First-principles data

Crystal, Space group, Theory, Result
LuRuB₂, Pnma, r2SCAN, imaginary part of the interband dielectric function at 3 eV 14; imaginary part of the interband dielectric function at 5 eV 9.9
Mg₉GaSn₂, P4/mmm, r2SCAN, imaginary part of the interband dielectric function at 0.5 eV 41; imaginary part of the interband dielectric function at 0.75 eV 16; imaginary part of the interband dielectric function at 1 eV 20; imaginary part of the interband dielectric function at 1.25 eV 48; imaginary part of the interband dielectric function at 1.5 eV 31; imaginary part of the interband dielectric function at 2 eV 38
Dy₂Au₂In, P4/mbm, r2SCAN, imaginary part of the interband dielectric function at 0.5 eV 56; imaginary part of the interband dielectric function at 0.75 eV 50; imaginary part of the interband dielectric function at 1 eV 38; imaginary part of the interband dielectric function at 1.25 eV 30; imaginary part of the interband dielectric function at 1.5 eV 25; imaginary part of the interband dielectric function at 2 eV 12
Ba2SrIn3, Cmmm, r2SCAN, imaginary part of the interband dielectric function at 3 eV 4.4; imaginary part of the interband dielectric function at 5 eV 3.7
MgTi₂Pd₈, C2/m, r2SCAN, imaginary part of the interband dielectric function at 0.5 eV 74; imaginary part of the interband dielectric function at 0.75 eV 50; imaginary part of the interband dielectric function at 1 eV 41; imaginary part of the interband dielectric function at 1.25 eV 36; imaginary part of the interband dielectric function at 1.5 eV 32; imaginary part of the interband dielectric function at 2 eV 28
Co₂FeGe, P4/mmm, r2SCAN, imaginary part of the interband dielectric function at 0.5 eV 44; imaginary part of the interband dielectric function at 0.75 eV 32; imaginary part of the interband dielectric function at 1 eV 18; imaginary part of the interband dielectric function at 1.25 eV 16; imaginary part of the interband dielectric function at 1.5 eV 18; imaginary part of the interband dielectric function at 2 eV 30
Zn₄Ga₃, Immm, r2SCAN, imaginary part of the interband dielectric function at 3 eV 8.1; imaginary part of the interband dielectric function at 5 eV 1.2
Sc₃MgC, Pm3̄m, r2SCAN, imaginary part of the interband dielectric function at 0.5 eV 25; imaginary part of the interband dielectric function at 0.75 eV 17; imaginary part of the interband dielectric function at 1 eV 14; imaginary part of the interband dielectric function at 1.25 eV 11; imaginary part of the interband dielectric function at 1.5 eV 10; imaginary part of the interband dielectric function at 2 eV 20
AuBi₃, P2₁/m, r2SCAN+rVV10, imaginary part of the interband dielectric function at 0.5 eV 101; imaginary part of the interband dielectric function at 0.75 eV 86; imaginary part of the interband dielectric function at 1 eV 68; imaginary part of the interband dielectric function at 1.25 eV 52; imaginary part of the interband dielectric function at 1.5 eV 46; imaginary part of the interband dielectric function at 2 eV 30
MnFe₂NiN, P4/mmm, r2SCAN, imaginary part of the interband dielectric function at 3 eV 16; imaginary part of the interband dielectric function at 5 eV 8.1
Pd₄Ga₃Si, R3, r2SCAN, imaginary part of the interband dielectric function at 3 eV 15; imaginary part of the interband dielectric function at 5 eV 7.0
SrRhZn₂, R3̄m, r2SCAN, imaginary part of the interband dielectric function at 0.5 eV 68; imaginary part of the interband dielectric function at 0.75 eV 35; imaginary part of the interband dielectric function at 1 eV 17; imaginary part of the interband dielectric function at 1.25 eV 18; imaginary part of the interband dielectric function at 1.5 eV 17; imaginary part of the interband dielectric function at 2 eV 16
W (tungsten), Pm3̄n, r2SCAN, imaginary part of the interband dielectric function at 0.5 eV 80; imaginary part of the interband dielectric function at 0.75 eV 69; imaginary part of the interband dielectric function at 1 eV 67; imaginary part of the interband dielectric function at 1.25 eV 53; imaginary part of the interband dielectric function at 1.5 eV 44; imaginary part of the interband dielectric function at 2 eV 34
IrInGa₂, Cmcm, r2SCAN, imaginary part of the interband dielectric function at 0.5 eV 31; imaginary part of the interband dielectric function at 0.75 eV 35; imaginary part of the interband dielectric function at 1 eV 39; imaginary part of the interband dielectric function at 1.25 eV 25; imaginary part of the interband dielectric function at 1.5 eV 20; imaginary part of the interband dielectric function at 2 eV 21
Pd2AgAu3, Fddd, r2SCAN, imaginary part of the interband dielectric function at 0.5 eV 34; imaginary part of the interband dielectric function at 0.75 eV 16; imaginary part of the interband dielectric function at 1 eV 19; imaginary part of the interband dielectric function at 1.25 eV 18; imaginary part of the interband dielectric function at 1.5 eV 17; imaginary part of the interband dielectric function at 2 eV 15
Y₂NiTe, R3m, r2SCAN+rVV10, imaginary part of the interband dielectric function at 0.5 eV 34; imaginary part of the interband dielectric function at 0.75 eV 33; imaginary part of the interband dielectric function at 1 eV 22; imaginary part of the interband dielectric function at 1.25 eV 26; imaginary part of the interband dielectric function at 1.5 eV 14; imaginary part of the interband dielectric function at 2 eV 10